First-principles data

Calculations on the (100) surface of Hf8Sn (I4/mmm) (18.9 Å film) with HSE06 hybrid DFT yield a work function of 3.52 eV.
With GGA-PBEsol, we obtain for monoclinic Mg2Zr3O8 (C2/m, #12) a calculated widest gap near the Fermi level of 3.846 eV and a calculated gap between filled and empty levels of 3.846 eV.
Calculations on hexagonal Sc3PdAu2In3 (P-62m, #189) with r2SCAN meta-GGA yield a states at the Fermi level of 0.37 per eV per atom.
Calculations on a Li(100)/Gd2BiO2(101) junction, coincidence cell 4 with r²SCAN+rVV10 yield a work of separation of 1.60 J/m², a shortest distance across of 1.81 Å and a contact potential of -0.658 eV.
With AM05, we obtain for tetragonal Ca2BeN2 (I4/mmm, #139) a highest zone-centre vibration of the computed cell of 1203 cm⁻¹.
Calculations on monoclinic Sr3CrTi2O9 (C2/m, #12) with r²SCAN+U yield a gap slope with pressure of -2.7 meV/GPa, a calculated gap slope with log volume of 0.50 eV, a calculated least direct gap slope with log volume of 0.50 eV, a log moment slope with log volume of 0.54 and a hydrostatic bulk modulus of 188 GPa.
Calculations on orthorhombic La2Pt3Zn2 (Cmcm, #63) with r2SCAN meta-GGA yield a states at the Fermi level per eV per atom of its element (La 5d) of 0.85, a states at the Fermi level per eV per atom of its element (La 4f) of 0.097, a states at the Fermi level per eV per atom of its element (Pt 5d) of 0.19 and a states at the Fermi level per eV per atom of its element (Zn 3d) of 0.008.
With r2SCAN meta-GGA, we obtain for orthorhombic Sc6Ru5Rh (Immm, #71) an electrons per atom (filled shells, Sc 3d) of 1.8, a band centre from the Fermi level (filled shells, Sc 3d) of -1.88 eV, an electrons per atom (filled shells, Ru 4d) of 7.6, a band centre from the Fermi level (filled shells, Ru 4d) of -1.66 eV, an electrons per atom (filled shells, Rh 4d) of 8.4 and a band centre from the Fermi level (filled shells, Rh 4d) of -2.42 eV.